Calculated properties

Task: estimate the HSE06 result for the (10-11) surface of BaCa2P2 in P-3m1 (14.5 Å film).
Answer: E_surf 0.5 J m-2

Q: What does PBEsol give for the (107) face of AgPd₅Ni₃ in I4mm?
A: The E_surf is 1.8 J m-2.

Q: What does r2SCAN give for the (110) surface of Heusler Cu2ZrAl in Fm-3m (ending in Cu2ZrAl over Cu2ZrAl)?
A: The E_surf is 1.9 J m-2.

Q: What does r2SCAN give for the (20-21) surface of BaPd4Ga6 in P-6m2?
A: The E_surf is 0.9 J m-2.

Task: estimate the r2SCAN result for the (100) surface of Mg2InSbSe2 in Imm2.
Answer: E_surf 0.5 J m-2

Task: estimate the MACE-MPA-0 (machine-learned potential) result for the (001) surface of LiLaGe2 in Pnma (21.5 Å film).
Answer: E_surf 0.9 J m-2

Q: What does r²SCAN+U give for the (100) face of Ca₃Ni₄VS₈O₃₂ in C2/m (remark: may be polar)?
A: The E_surf is 0.6 J m-2.

Task: estimate the PET-MAD-S 1.6 (machine-learned potential) result for the (001) surface of SrPtGe in P213 (9.9 Å film).
Answer: E_surf 1.0 J m-2

Task: estimate the r²SCAN+rVV10 result for the (110) face of BiSnK₂ in Pbcm (K termination above K and K).
Answer: E_surf 0.3 J m-2

Q: What does r2SCAN give for the (310) face of MnMo₂B₂ in P4/mbm?
A: The E_surf is 3.2 J m-2.

Task: estimate the r2SCAN result for the (101̄0) face of MoTiN₂ in P6̄m2.
Answer: E_surf 1.8 J m-2

Task: estimate the r2SCAN result for the (010) face of WBa₃N₄ in Pbca.
Answer: E_surf 0.7 J m-2

Task: estimate the r2SCAN result for the (11-20) surface of TaW4Mo in P-3m1 (11.2 Å film).
Answer: E_surf 3.4 J m-2

Q: What does r2SCAN give for the (001) face of Co₂HfB₂ in I4/mmm (nonmagnetic calculation)?
A: The E_surf is 2.9 J m-2.

Task: estimate the sX-LDA result for the (100) surface of NaLiTe in P4/nmm (6.7 Å film) (remark: doubtful: it includes the strain energy of another functional's geometry).
Answer: E_surf 0.5 J m-2

Q: What does r²SCAN+rVV10 give for the (101) face of Tl₃KSe₂ in C2/m?
A: The E_surf is 0.2 J m-2.